DFT results

## Hf2CoAl3 in P63/mmc
r2SCAN meta-GGA results
occupation n_5d per Hf atom: 3.1
occupied Hf 5d band centre relative to EF: -1.85 eV
occupation n_3d per Co atom: 7.8
occupied Co 3d band centre relative to EF: -1.94 eV
occupation n_3p per Al atom: 2.4
occupied Al 3p band centre relative to EF: -3.40 eV

## Ba3B2N4 in No. 19
r2SCAN meta-GGA results
occupation n_5p per Ba atom: 5.9
occupied Ba 5p band center relative to the valence band maximum: -11.63 eV
occupation n_2p per B atom: 1.6
occupied B 2p band center relative to the valence band maximum: -2.63 eV
occupation n_2p per N atom: 4.5
occupied N 2p band center relative to the valence band maximum: -1.87 eV

## Sc4V2Ge3C3 in No. 15
r2SCAN meta-GGA results
occupation n_3d per Sc atom: 1.8
occupation n_3d per V atom: 3.8
occupied V 3d band centre relative to EF: -2.51 eV
occupation n_4s per Ge atom: 1.5
occupied Ge 4s band centre relative to EF: -8.63 eV
occupation n_4p per Ge atom: 3.0

## RbTi2Br6 in C2/m
r2SCAN+U+rVV10 results
occupation n_4p per Rb atom: 6.0
occupied Rb 4p band center relative to the valence band maximum: -11.22 eV
occupation n_3d per Ti atom: 2.5
occupied Ti 3d band center relative to the valence band maximum: -2.13 eV
occupation n_4p per Br atom: 5.5
occupied Br 4p band center relative to the valence band maximum: -3.49 eV

## SnV5(PO4)6 in P1
r2SCAN+U results
occupation n_3p per P atom: 1.0
occupied P 3p band centre relative to EF: -7.14 eV
occupation n_2p per O atom: 5.0
occupied O 2p band centre relative to EF: -4.93 eV

## C9H16ClCuNO8 in No. 2
r2SCAN+rVV10 results
occupation n_2p per N atom: 2.6
occupied N 2p band center relative to the valence band maximum: -6.15 eV
occupation n_1s per H atom: 0.5
occupied H 1s band center relative to the valence band maximum: -6.52 eV
occupation n_3d per Cu atom: 9.2
occupied Cu 3d band center relative to the valence band maximum: -1.87 eV

## CaPtZn in No. 62
r2SCAN meta-GGA results
occupation n_5d per Pt atom: 9.5
occupied Pt 5d band centre relative to EF: -3.14 eV
occupation n_3d per Zn atom: 10
occupied Zn 3d band centre relative to EF: -7.36 eV

## double perovskite La2ZnTiO6
r2SCAN meta-GGA results
occupation n_5d per La atom: 1.1
occupied La 5d band center relative to the valence band maximum: -2.80 eV
occupation n_4f per La atom: 0.2
occupied La 4f band center relative to the valence band maximum: -1.81 eV
occupation n_3d per Zn atom: 9.9
occupied Zn 3d band center relative to the valence band maximum: -4.36 eV